- cubic TiZr3N (Pm-3m, no. 221): PBEsol+DMFT electronic heat capacity coefficient γ 15.245 mJ/(mol K²)
- orthorhombic Sc5Ge4 (Pnma, no. 62): r²SCAN, harmonic, at constant volume harmonic heat capacity at 298 K by r2SCAN 210.6 J/(mol K)
- Ag5Au2Ge (Pbam): r2SCAN energy above hull 78 meV/atom, cohesive energy 3.11 eV/atom, states at Fermi level 0.31 per eV per atom, unenhanced Sommerfeld coefficient 5.84 mJ/(mol K²), density 12.02 g/cm³, formation energy with spin-orbit coupling 0.025 eV/atom
- tetragonal Co2YP2 (I4/mmm, no. 139), -0.8% biaxial strain parallel to (100): PBEsol+DMFT electronic heat capacity coefficient γ 28.195 mJ/(mol K²)
- Y5ZrIr6 (Immm): r2SCAN energy above hull 21 meV/atom, cohesive energy 6.62 eV/atom, states at Fermi level 0.37 per eV per atom, unenhanced Sommerfeld coefficient 10.3 mJ/(mol K²), density 11.94 g/cm³, formation energy with spin-orbit coupling -0.849 eV/atom
- Mg2HfIr2Ag (P4/mmm): r²SCAN, harmonic, at constant volume harmonic heat capacity at 298 K by r2SCAN 141.0 J/(mol K)
- rhombohedral AlZnSbTe (R3m, no. 160): first-order quasi-harmonic phonons in HSE06 (with r²SCAN's k-mesh correction) Reuss bulk modulus at 300 K by HSE06 49.7 GPa, mean linear thermal expansion at 300 K by HSE06 6.9 10⁻⁶/K, mean Grüneisen parameter at 300 K by HSE06 0.79, heat capacity at constant pressure at 300 K by HSE06 94.0 J/(mol K), thermal pressure coefficient at 300 K by HSE06 1.04 MPa/K, volume at 300 K with vibrations by HSE06 29.42 Å³ per atom
- FeAl6Si2 (P-62m): r2SCAN energy above hull 94 meV/atom, cohesive energy 3.97 eV/atom, states at Fermi level 0.19 per eV per atom, unenhanced Sommerfeld coefficient 4.14 mJ/(mol K²), density 3.33 g/cm³
- Ti2ReSSe5 (Cm), on the lattice of Mo2ReSSe5: PBEsol+DMFT electronic heat capacity coefficient γ 19.125 mJ/(mol K²)
- tetragonal RhMg2 (I4/mmm, no. 139): r2SCAN heat capacity at constant pressure at 300 K 69.6 J/(mol K), specific heat at 300 K 0.459 J/(g K), electrons part of heat capacity 0.6 J/(mol K)
- orthorhombic CuRu3Zr4 (Pmmm, no. 47): r2SCAN energy above hull 23 meV/atom, cohesive energy 6.25 eV/atom, states at Fermi level 0.49 per eV per atom, unenhanced Sommerfeld coefficient 9.28 mJ/(mol K²), density 8.77 g/cm³
- monoclinic V3FeO8 (Cm, no. 8): r²SCAN+U vibrational entropy (50 K) 7 J/(mol K), vibrational entropy (100 K) 38 J/(mol K), vibrational entropy (200 K) 122 J/(mol K), vibrational entropy (298 K) 200 J/(mol K), vibrational entropy (600 K) 376 J/(mol K), vibrational entropy (1000 K) 521 J/(mol K)
- monoclinic IrZr2Ge2 (C2/m, no. 12): r2SCAN energy above hull 45 meV/atom, cohesive energy 6.14 eV/atom, states at Fermi level 0.51 per eV per atom, unenhanced Sommerfeld coefficient 5.95 mJ/(mol K²), density 9.57 g/cm³, formation energy with spin-orbit coupling -0.884 eV/atom
- tetragonal InZn4Pt3Ca2 (P-4m2, no. 115): r2SCAN energy above hull 69 meV/atom, cohesive energy 3.62 eV/atom, states at Fermi level 0.31 per eV per atom, unenhanced Sommerfeld coefficient 7.3 mJ/(mol K²), density 9.05 g/cm³, formation energy with spin-orbit coupling -0.646 eV/atom
- orthorhombic Ti8P2Sb5As (Fmm2, no. 42): PBEsol+DMFT electronic heat capacity coefficient γ 34.30 mJ/(mol K²)
- monoclinic SnBaTe2 (P2_1/c, no. 14): r²SCAN+rVV10 vibrational entropy (50 K) 46.8 J/(mol K), vibrational entropy (100 K) 98.8 J/(mol K), vibrational entropy (200 K) 162.8 J/(mol K), vibrational entropy (298 K) 201.6 J/(mol K), vibrational entropy (600 K) 270.4 J/(mol K), vibrational entropy (1000 K) 321.6 J/(mol K)